First-principles data

According to PET-MAD-S 1.6 (machine-learned potential), SnIn2AgAu2 (R3m, rhombohedral) has a volume per atom of 23.0 Å^3/atom.